Simulation summary

| Formula | Space group | Case | Functional | Remark | Result |
|---|---|---|---|---|---|
| ZnIrAsO6 | P-31c | - | DFT-r2SCAN | - | largest spin moment within a sphere 0.73 μB |
| MgMnNi4Au2N2 | I4/mmm | -2% biaxial strain in the (100) plane | vdW-DF-cx | not the ground state | magnetic moment 0.35 μB per atom |